Simulation summary

Q: What does r2SCAN+rVV10 give for Ga2 S3 Sn1 (space group P3m1, #156)?
A: The magnetic moment per atom is 0.00 μ_B/atom.

Q: What does r²SCAN give for Mn5 Pd1 Pt6 (space group Immm, #71)?
A: The magnetic moment per atom is 0.00 μ_B/atom.

Measurements on Co0.5Ni0.5 (alloy, fcc, Fm-3m) find a saturation moment per atom of 1.173 μB (298 K).
Q: What does r²SCAN give for Co1 Ni1 (space group P-6m2, #187)?
A: The magnetic moment per atom is 1.28 μ_B/atom.

Q: What does r2SCAN+rVV10 give for monoclinic indium vanadate (space group C2/m, #12)?
A: The magnetic moment per atom is 0.00 μ_B/atom.

Task: estimate the r²SCAN result for Ga1 V1 Zn1 (space group P4/nmm, #129).
Answer: magnetic moment per atom 0.00 μ_B/atom

Q: What does r²SCAN give for Co9 Sc1 Ti2 (space group R-3m, #166)?
A: The magnetic moment per atom is 0.93 μ_B/atom.

Task: estimate the r²SCAN result for Zr6Cu5Zn (space group Immm).
Answer: magnetic moment per atom 0.36 μ_B/atom

Q: What does r2SCAN+rVV10 give for Al1 Hf6 P2 (space group P-62m, #189)?
A: The magnetic moment per atom is 0.00 μ_B/atom.

Task: estimate the r²SCAN result for B2 Ho1 Os3 (space group P6/mmm, #191) (remark: 4f moments left out).
Answer: magnetic moment per atom 0.00 μ_B/atom

Q: What does HISS give for thortveitite-type cobalt pyroarsenate (at 5 GPa)?
A: The magnetic moment per atom is 0.55 μ_B/atom.

Task: estimate the r2SCAN+U result for PuNbO4 (space group C2/c).
Answer: magnetic moment per atom 0.00 μ_B/atom

Task: estimate the r²SCAN result for Cr12 Fe3 S20 (space group P-1, #2).
Answer: magnetic moment per atom 0.74 μ_B/atom

Task: estimate the r²SCAN result for C2 Fe1 Y2(010) (space group C2/m, #12) (10.0 Å film).
Answer: magnetic moment per atom 0.49 μ_B/atom

Q: What does r²SCAN give for Ca1 O3 Pt1 (space group R-3, #148)?
A: The magnetic moment per atom is 0.00 μ_B/atom.

Q: What does r²SCAN give for Mn1 Si1 V6 (space group Pm-3, #200)?
A: The magnetic moment per atom is 0.01 μ_B/atom.

Q: What does r2SCAN+U give for O3 Rb1 U1 (space group Pm-3m, #221)?
A: The magnetic moment per atom is 0.00 μ_B/atom.

Task: estimate the r²SCAN result for K5 O6 Pu1 (space group C2/m, #12).
Answer: magnetic moment per atom 0.08 μ_B/atom

Task: estimate the r²SCAN result for La1 O6 Sb1 Ti1 (space group P-1, #2).
Answer: magnetic moment per atom 0.00 μ_B/atom

Q: What does r²SCAN give for N2 Rb1 W1 (space group Fd-3m, #227)?
A: The magnetic moment per atom is 0.00 μ_B/atom.

Task: estimate the r2SCAN+rVV10 result for YUS4 (space group C2/m).
Answer: magnetic moment per atom 0.00 μ_B/atom

Q: What does revTPSS give for Mn3Al4 (space group Immm)?
A: The magnetic moment per atom is 0.00 μ_B/atom.

Q: What does r²SCAN give for Al4 Mn1 Ni2 (space group R-3m, #166)?
A: The magnetic moment per atom is 0.47 μ_B/atom.

Task: estimate the r²SCAN result for Ba5 Br2 O9 Os2 (space group P63/mmc, #194).
Answer: magnetic moment per atom 0.00 μ_B/atom

Task: estimate the optB88-vdW result for Al1 Fe1 La2 O6 (space group C2/m, #12).
Answer: magnetic moment per atom 0.50 μ_B/atom

Q: What does r²SCAN give for Co3 Ni1 Ru1 (space group R3m, #160)?
A: The magnetic moment per atom is 1.27 μ_B/atom.

Task: estimate the r²SCAN result for Sc2VC2N (space group P63/mmc).
Answer: magnetic moment per atom 0.00 μ_B/atom

Q: What does r2SCAN+rVV10 give for Mg4 S1 Te3 (space group R3m, #160)?
A: The magnetic moment per atom is 0.00 μ_B/atom.

Task: estimate the PBEsol result for Co4 Fe1 Mn5(110) (space group P4/mmm, #123) (5.9 Å film) (remark: doubtful).
Answer: magnetic moment per atom 1.74 μ_B/atom

Q: What does r²SCAN give for Fe5 N1 (space group Pmma, #51)?
A: The magnetic moment per atom is 2.24 μ_B/atom.

Task: estimate the r2SCAN+rVV10 result for Au1 Ba1 Gd1 Se3 (space group Cmcm, #63).
Answer: magnetic moment per atom 0.00 μ_B/atom

In the lab, unstrained FeB (FeB type, Pnma) shows a saturation moment per atom of 0.56 μB (bulk magnetic measurements).
Task: estimate the r²SCAN result for FeB (iron monoboride) (space group Cmcm, #63) (+2.4% biaxial strain in the (001) plane).
Answer: magnetic moment per atom 1.00 μ_B/atom

Q: What does r²SCAN give for Sb2O(SO4)2 (space group P41212)?
A: The magnetic moment per atom is 0.00 μ_B/atom.